Simulation summary

r²SCAN run on Y6PdSe3S2 (C2/m) finished: average Bader charge of Y = 1.73 e, average Bader charge of Pd = -2.23 e, average Bader charge of Se = -1.57 e, average Bader charge of S = -1.73 e
r²SCAN run on rhombohedral YHf3Al8 (R3m) finished: interband part of Im ε(ω) at a photon energy of 3 eV = 18, interband part of Im ε(ω) at a photon energy of 5 eV = 11
r²SCAN run on monoclinic Sc5As2 (C2/c) finished: μ_0M_s = 0.11 T, spin polarization at EF = 4 %
r²SCAN run on orthorhombic CaV4O6 (Cmcm) finished: volume = 10.3 Å3/atom
r²SCAN run on La2Au4Zn3In (P-4m2) finished: average QTAIM atomic volume of La = 23.0 Å3, average QTAIM atomic volume of Au = 26.0 Å3, average QTAIM atomic volume of Zn = 15.0 Å3, average QTAIM atomic volume of In = 20.4 Å3
MS1 run on orthorhombic CdHg2S3(100) surface (Cmc21), 12.4 Å film finished: valence band maximum below the vacuum level = 5.33 eV
r2SCAN+rVV10 run on tetragonal Ba2OTe (001) covered by rhombohedral CaCN2 (01-12) finished: work of separation W_sep = 0.400 J m⁻², shortest distance across the interface = 3.14 Å, interface dipole potential step ΔV = -0.111 eV
r²SCAN run on Ba2Zn3In4Ge (P-4m2) finished: enthalpy of formation = -0.41 eV/atom
r²SCAN run on tetragonal MgMnAu2 (P4/mmm) finished: bare intraband plasma frequency ħω_p = 6.32 eV, smallest eigenvalue of the unscreened plasma frequency tensor = 6.21 eV, plasmonic figure of merit −ε′/ε″ at 633 nm = 0.33, solar energy absorption of an opaque layer = 29 %, daylight transmittance of a 10 nm film = 23 %, spectral extent of optical hyperbolicity = 0.00 eV
HSE06+D3(BJ) run on Al4TeSeS2 (R3m), at 4 GPa finished: frequency of the lowest Γ-point optical mode (negative values denote imaginary frequencies) = 38.83 cm-1
PBEsol run on rhombohedral InGa4P3Sb2 (R3m), -1.5% biaxial strain in the (0001) plane finished: frequency of the lowest Γ-point optical mode (negative values denote imaginary frequencies) = 35.27 cm-1
r²SCAN run on monoclinic BaBi2O4(10-1) surface (C2/c) finished: surface energy γ = 0.20 J m⁻²
r2SCAN+rVV10, corrected for spin-orbit coupling run on UO2 (Fm-3m) finished: enthalpy of formation = -3.70 eV/atom [expt.: formation enthalpy -1085 kJ/mol, or -3.7484 eV/atom (uraninite, 298.15 K, combustion calorimetry)]
r²SCAN run on tetragonal Mg2Zr2Hg (I4/mmm) (remark: without LO-TO splitting) finished: highest phonon wavenumber at q = 0 (without LO–TO splitting) = 263 cm-1
r2SCAN+U shifted to the HSE06 gap run on orthorhombic Bi3CoO7 (Ama2) finished: RI at 589 nm (along a) = 2.17, n (E ∥ b, λ = 589 nm) = 2.86, real part of the refractive index for E ∥ c at 589 nm = 2.36
r²SCAN run on monoclinic ErMo2SbO9 (C2/c) finished: bulk modulus B0 = 56 GPa